{"compound": "PbZrO3", "space_group": "P4mm, No. 99", "method": "r2SCAN", "hole mass (in the ab plane) [m_e]": 0.53, "hole mass (along c) [m_e]": 1.3}
{"compound": "ZrGeTe3", "space_group": "Pnma, No. 62", "method": "r2SCAN+rVV10", "hole mass (along b) [m_e]": 0.46, "hole mass (along a) [m_e]": 0.97, "hole mass (along c) [m_e]": 1.2}